Cu<sub>2</sub>ZnSiSeS<sub>3</sub> (space group Cm), (010) surface, terminated by CuS over ZnSiSeS, from the bulk band edges / hybrid DFT (HSE06) / conduction band minimum below the vacuum level: 3.92 eV